Calculated properties

LaYAl2O6 in R32
functional: SevenNet-l3i5 (machine-learned potential)
unit cell volume (hexagonal axes, 30 atoms): 324.6 Å³

C27H20Br2O3 in P1
functional: r²SCAN+rVV10
unit cell volume: 544.4 Å³
number of formula units Z: 1